Pd12GaTe20Cl3 (P-3m1) was studied in r2SCAN+rVV10, where its unit cell volume (72 atoms) equals 1895 Å³.

metallic silver (Im-3m) was studied in revPBE, where its unit cell volume equals 37.40 Å³ and its number of atoms in the cell equals 2.

Within r2SCAN, dicopper antimonide (P4/nmm) is found to have a volume of the conventional unit cell (6 atoms) of 96.84 Å³.

Within MS2, hexagonal niobium diboride is found to have a unit-cell volume of 27.42 Å³ and a number of formula units Z of 1.

Within HSE12, In4GeS3 (I4/mmm) is found to have a cell volume V of 351.3 Å³ and a number of atoms in the cell of 16.

TaNbRe2 (C2/m) was studied in PBE, where its unit cell volume (8 atoms) equals 131.1 Å³.

Cs2I3Br (Cm) was studied in HSE06, where its unit-cell volume (12 atoms) equals 680.8 Å³.

CoAg3Al4 (C222) was studied in r2SCAN, where its cell volume V equals 241.0 Å³, its number of atoms in the cell equals 16 and its volume per atom equals 15.06 Å³.